Calculated properties

r2SCAN run on SnZrO4 (No. 15), T = 600 K finished: Λ_median of heat-carrying phonons = 10 nm, median v_g of heat-carrying phonons = 3.4 km/s, median phonon lifetime (heat-carrying modes) = 2.6 ps
r2SCAN+rVV10 run on Ge2Bi5 (No. 12) finished: mean atomic volume = 34.2 Å³ per atom
r2SCAN+rVV10 run on PbRa2Se3 (No. 71) finished: electron effective mass m_n* (density of states) = 1.6 m0, effective density of states in the conduction band at 300 K = 4.9e+19 per cm³, energy separation between the two lowest conduction bands = 1.52 eV, hole mass = 1.1 m0, density of states effective mass of holes = 4.8 m0, valence band effective density of states N_v at 300 K = 2.7e+20 per cm³
revPBE run on spinel V2FeO4 finished: C33 = 211 GPa, C44 = 49.3 GPa, C66 = 49.3 GPa